{"formula": "CuMnP", "sg": "Pnma", "xc": "DFT (r2SCAN)", "mass per unit volume [g/cc]": 6.15, "cohesive energy [eV per atom]": 3.88, "D(EF) [per eV per atom]": 0.02}
{"formula": "β-WB", "sg": "Cmcm", "xc": "DFT-PBEsol", "electron-phonon coupling strength λ": 0.674, "electron MFP at 300 K [nm]": 5.944}
{"formula": "β-PbO", "case": "two-dimensional (2D) nanosheet, 1-layer", "xc": "PBE+D3(BJ)", "cleavage energy Ecl [J/m^2]": 0.39}
{"formula": "Mo₃Mg₂F₁₅", "sg": "P2/m", "xc": "DFT (r2SCAN)", "maximum on-site magnetic moment [μB]": 1.44, "saturation magnetic polarisation Js [T]": 0.00, "magnetic energy difference ΔE = E_other − EFM (lowest-energy other order) [meV per magnetic atom]": -53}
{"formula": "rock-salt NaCl", "sg": "Fm3̄m", "case": "at the lattice parameters of AgCl", "xc": "DFT-PBEsol", "average distance from each atom to its closest neighbor [angstrom]": 2.725, "average Na-site bond length (6 nearest neighbors) [angstrom]": 2.725}
{"formula": "RbICl₂", "sg": "R3̄m", "case": "at the lattice parameters of CsICl₂", "xc": "DFT-PBEsol", "harmonic average of the effective mass of holes over crystal directions [m_e]": 1.367}
{"formula": "ordered Mg₀.₅Hg₀.₅S", "sg": "P4̄m2", "xc": "DFT-PBEsol", "computed smallest valence-to-conduction band gap at the same k-point [eV]": 1.077}
{"formula": "KGeF₅", "sg": "P6₃/mmc", "xc": "DFT-PBE", "heat of formation [eV per atom]": -2.59}
{"formula": "LiAlS2", "sg": "R-3m", "xc": "DFT (r2SCAN)", "mass per unit volume [g/cc]": 2.56, "energy above the convex hull of competing phases [meV per atom]": 71, "cohesive energy [eV per atom]": 4.17}
{"formula": "TlNaCO₃", "sg": "C2/m", "xc": "hybrid DFT (HSE06)", "computed smallest direct band-gap energy Eg,dir [eV]": 3.38}
{"formula": "Rb₃SbTe₄", "sg": "I4̄3m", "xc": "r²SCAN+rVV10", "magnetic moment per atom [μ_B/atom]": 0.00}
{"formula": "Heusler LiNi2Ge", "sg": "Fm-3m", "xc": "DFT (LDA)", "near-Fermi-level density of states (DOS, window half-width ≈ 0.2 eV) [states/eV per atom]": 0.600, "Fermi velocity averaged over the Fermi surface [10⁵ m/s]": 4.970}